Simulation summary

compound	space group	case	functional	remark	result
La5AlS4	I4/m	-	r2SCAN+rVV10	-	per-atom electron population of the occupied S(3p) states 4.5; normalized first moment of the occupied S 3p projected density of states about E_F -4.36 eV
TiCo2Ga	Fm-3m	+3% biaxial strain in the (001) plane	r2SCAN-L	-	electronic DOS in a window of about ±0.2 eV centered on the Fermi energy 0.394 states/eV per atom; mean magnitude of the group velocity on the Fermi surface 2.920 10⁵ m/s; spin polarisation near the Fermi level 91.73 %; maximum atom-resolved spin moment 0.668 Bohr magnetons; elastic strain energy 11.91 meV/atom; average of the two in-plane principal stresses (tension taken as positive) 6.399 GPa
A15 Mo3Sn	Pm-3n	-	PBEsol with spin–orbit coupling	-	SC gap 0.12 meV; London penetration length 46 nm; superconducting coherence length 650 nm; electronic specific heat coefficient γ including electron-phonon enhancement 7.9 mJ/(K² mol of formula units); density of states at the Fermi level for both spins 0.58 per eV per atom; unscreened plasma energy ħω_pl 5.2 eV
HfCu2Se3	No. 11	-	r2SCAN+rVV10	-	layer exfoliation energy 18.4 meV Å⁻²; exfoliation energy per atom 63 meV/atom; ionisation energy of the monolayer 4.95 eV; monolayer electron affinity χ 4.36 eV
χ-phase Re24Hf5	-	-	r2SCAN	-	N(E_F) 0.78 per eV per atom
Pt4TaMg3	No. 123	-	r2SCAN	-	lightness in the CIE L*a*b* color space 82; CIELAB red-green coordinate a* 2; CIELAB b* (+ yellow, − blue) 4; chroma C* 5
BaCu(SeO4)2	P-1	-	r2SCAN shifted to the HSE06 gap	-	n(0) 1.75; high-frequency dielectric constant ε_∞ 3.07; 589 nm refractive index 1.77; static electronic birefringence 0.074; birefringence at 589 nm 0.081; Abbe no. 55
(110) Lu2CaO4 surface	No. 91	-	r2SCAN	-	specific surface energy 1.0 J/m²
La2C2S	No. 15	-	r2SCAN	-	EFG tensor eigenvalue V_zz for La 10.6 ×10²¹ V/m²; asymmetry parameter η of the La EFG tensor 0.73; magnitude of the La quadrupole coupling constant 52.7 MHz; max. NQR freq. (La) 10.6 MHz; EFG tensor eigenvalue V_zz for C -5.17 ×10²¹ V/m²; asymmetry parameter η of the C EFG tensor 0.44
V3CS	No. 63	no spin	r2SCAN	-	ρ_calc 5.83 g/cm^3; crystal binding energy relative to isolated atoms 5.61 eV atom⁻¹; D(E_F) 0.796 per eV per atom
Sn2LiTe3	No. 164	-	r2SCAN+rVV10	-	modulus of elasticity in shear 18 GPa; Young's modulus E 47 GPa
Al2Np2O5	P4/mmm	-	r2SCAN+U	-	E_f -3.1 eV atom⁻¹
rutile germanium dioxide	No. 136	v(Ge)-Si(Ge) associate	PBE0	the host may rearrange around Si_Ge–v_Ge(0); Si_Ge–v_Ge can rearrange into a lower defect; v_Ge(0) can rearrange into a lower defect; the host may rearrange around v_Ge(0); v_Ge can rearrange into a lower defect	binding energy of the complex (positive if bound) for Si(Ge)^{0} + v(Ge)^{0} → (Si(Ge)–v(Ge))^{0} -0.05 eV
Cr8GaCu3Se16	No. 160	-	r2SCAN	-	modulus of elasticity in shear 31.7 GPa; Young's modulus E 84.0 GPa; Poisson's ratio ν 0.32; ρ_calc 5.67 g/cm^3; K 79.5 GPa; universal anisotropy index (5G_V/G_R + K_V/K_R − 6) 0.04
Pb2Sb2O4BrCl	No. 38	-1.6% uniaxial strain along [001]	BEEF-vdW	-	elastic strain energy 0.769 meV/atom; stress along the uniaxial loading direction (positive for tension) -0.610 GPa
non-crystalline GaGeSe (atomic ratio Ga:Ge:Se = 17:28:55)	-	-	r2SCAN+rVV10	a learned potential made the glass	mean Z*_Ga 2.61 e; mean Z*_Ge 2.20 e; mean Z*_Se -1.94 e